Simulation summary

According to DFT (r2SCAN), tetragonal Sc2MgZr in P4mm has a magnon energy bandwidth of 579 meV.
According to DFT (r2SCAN), tetragonal La3AgIn2 in P4/mmm has a magnon energy bandwidth of 291 meV.
At the DFT (r2SCAN) level, trigonal BaPtSbO6 in P312 shows a magnon energy bandwidth of 40 meV.
At the DFT (r2SCAN) level, Ag3CrF7 in Cmmm shows a magnon energy bandwidth of 26 meV.